First-principles data

According to HSE, diarsenic triselenide (As2Se3) (R-3m) has a theoretical Eg^dir of 1.02 eV. Experimentally, As2Se3 (phase not stated) has a smallest direct gap of 2.2 eV (single crystal, optical absorption and photoconduction).
According to r²SCAN, hexagonal caesium nickel fluoride has a crystallographic density Dx of 4.72 g/cm³, an energy relative to competing phases of 5 meV per atom and a cohesive energy per atom of 4.18 eV/atom.